First-principles data

AgPtO2 (P2/m) | HSE06 | calculated minimum direct band gap: 1.93 eV | calculated band gap with SOC: 1.65 eV | calculated SOC-corrected minimum direct gap: 1.88 eV
K2Ti(O2)F4·H2O (P21/c) | HSE06 | calculated minimum direct band gap: 4.52 eV | calculated band gap with SOC: 4.51 eV
NaCrO(AsO4) (C2/c) | r²SCANh | calculated minimum direct band gap: 0.94 eV | ρ: 4.24 g/cm3 | E_compound − E_competing phases: 30 meV per atom
Bi2MnSe4 (C2/m) | HSE06 | calculated minimum direct band gap: 1.80 eV | calculated band gap with SOC: 1.08 eV